Simulation summary

Ca2ScNi9 in R-3m
functional: r2SCAN
DOS(E_F): 0.65 per eV per atom

Mg5In4Ga in P4/mmm
functional: r2SCAN
DOS(E_F): 0.36 per eV per atom

rhombohedral Ag2 Ba2 Br1 in R-3m
functional: r2SCAN+rVV10
DOS(E_F): 0.70 per eV per atom

tetragonal Ge1 Ir1 Mg1 in P4/nmm
functional: r2SCAN
DOS(E_F): 0.41 per eV per atom

hexagonal Ba1 Ni3 in P63/mmc
functional: r2SCAN
DOS(E_F): 0.87 per eV per atom

Y2ScCSb in P4/mmm
functional: r2SCAN
DOS(E_F): 0.65 per eV per atom

Sc3CuGa2 in P-3m1
functional: r2SCAN
DOS(E_F): 0.56 per eV per atom

tetragonal Al4 Cu1 Fe3 in P4/mmm
functional: r2SCAN
DOS(E_F): 0.47 per eV per atom

Sc8C4N in R-3m
functional: r2SCAN
DOS(E_F): 0.21 per eV per atom

tetragonal ordered RhIn0.25Ga0.75 in I4/mmm
functional: r2SCAN
DOS(E_F): 0.34 per eV per atom

tetragonal Ba1 Cu1 Sn3 in I4mm
functional: r2SCAN
DOS(E_F): 0.25 per eV per atom

V5Mn6Ge in Cmmm
functional: r2SCAN
DOS(E_F): 0.39 per eV per atom

ZrRh4Sn6 in I-42m
functional: r2SCAN
DOS(E_F): 0.40 per eV per atom

AgSc2S4 in Fd-3m
functional: r2SCAN
DOS(E_F): 0.41 per eV per atom

Ta8Nb2Au in C2/m
functional: r2SCAN
DOS(E_F): 0.81 per eV per atom

GaCr2Se4 in Fd-3m
functional: r2SCAN
DOS(E_F): 0.28 per eV per atom